DFT results

According to PET-OMat-S+D3(BJ) (machine-learned potential), a 2D form of SnSSe (space group C2/m, no. 12) (3-layer slab) has a cleavage energy Ecl of 0.4 J m-2.
At the r²SCAN+U+rVV10 level, VBr3 (space group C2/c, no. 15) shows an energy change from FM to the most stable non-FM ordering of -37 meV per magnetic atom.
At the DFT-PBEsol level, antifluorite Rb2S (space group Fm-3m) shows a VRH shear modulus G of 8.03 GPa, an E_Hill of 20.92 GPa, a single-crystal elastic constant C11 of 31.35 GPa, a single-crystal elastic constant C12 of 10.81 GPa and a single-crystal elastic constant C44 of 6.80 GPa.
Experiment gives TiBr2 (CdI2 type, P-3m1) a density of 4.66 g/cm³ (X-ray diffraction). According to DFT-PBEsol, TiBr2 (space group Fm-3m, no. 225) has a ρ_calc of 4.989 g/cm3, an avg. NN distance rNN of 2.821 angstrom, a cell parameter a of 6.515 angstrom and an average distance from the Br site to its 4 nearest neighbors of 2.821 angstrom.